Computed values

1. InGa2Al2Sb5 (I-4m2): PBEsol+D3(BJ) unit cell volume 581.9 Å³, number of atoms in the cell 20
2. Ag6TeO8 (R-3): r2SCAN meta-GGA unit cell volume (hexagonal axes) 625.1 Å³, number of atoms in the cell 45
3. ordered BaMgAl0.25Ga0.75 (I4mm): r2SCAN meta-GGA unit cell volume (24 atoms) 741.6 Å³, volume per atom 30.90 Å³
4. CrCs2O4 (Pnma): LAK unit cell volume (28 atoms) 596.1 Å³
5. FeCuOTe (P3m1): DFT (PBE) (remark: not the ground state) unit cell volume (Z = 1) 69.06 Å³
6. C15 Cu2Mg: B3LYP unit cell volume (24 atoms) 362.9 Å³, volume per atom 15.12 Å³
7. AgBi15O8F32 (P1): r²SCAN+rVV10 unit cell volume 766.6 Å³, number of atoms in the cell 56
8. Ti2Sn (P63/mmc): DFT (PBE) unit cell volume 111.9 Å³, number of atoms in the cell 6, volume per atom 18.64 Å³
9. AuAg5 (Pmmm): HSE06 hybrid DFT unit cell volume 105.9 Å³, number of formula units Z 1
10. ordered Si0.75Ge0.25 (P3m1): rev-vdW-DF2 unit cell volume (4 atoms) 84.59 Å³
11. Sr2CaF6 (Immm): SevenNet-0 (machine-learned potential) unit cell volume (Z = 2) 285.5 Å³
12. SnAl2GaRhSc3Ge (Pm): HSE06 hybrid DFT unit cell volume 164.4 Å³, number of formula units Z 1